* In2TaTi3 in P-3m1: r2SCAN+SOC volume of the conventional unit cell 109.4 Å³, number of atoms in the cell 6
* Pd3Te in I-4: DFT (r2SCAN) cell volume V 556.8 Å³, number of atoms in the cell 32
* ordered Hf0.5Zr0.5Sb0.5P0.5 in R3m: PET-OMat-S (machine-learned potential) cell volume V (hexagonal axes) 253.2 Å³, number of atoms in the cell 12
* Pd5La in P6/mmm: RPBE cell volume (Z = 1) 115.9 Å³
* Bi3SbTe6 in Pm: MACE-MPA-0+D3(BJ) (machine-learned potential) unit cell volume (Z = 1) 333.5 Å³
* Au3CuLa4 in Pmm2: DFT (r2SCAN) unit cell volume 217.4 Å³, number of atoms in the cell 8
* InTi in P4/mmm: TM cell volume V 37.21 Å³, number of formula units Z 1
* HgNi3O4 in R-3m: r2SCAN+U unit cell volume (hexagonal axes, 24 atoms) 247.2 Å³
* In3PSb2 in P3m1: HISS+SOC conventional cell volume 372.4 Å³, number of formula units Z 2, volume per atom 31.03 Å³
* Ba2Ag2Se3 in C2/m: r2SCAN+rVV10 unit-cell volume (Z = 2) 388.8 Å³, volume per atom 27.77 Å³
* InAuZr2 in I4/mmm: DFT (r2SCAN) cell volume V 165.0 Å³, number of atoms in the cell 8
* Nb2WC3 in P-3m1: DFT-PBE unit cell volume (6 atoms) 65.92 Å³, volume per atom 10.99 Å³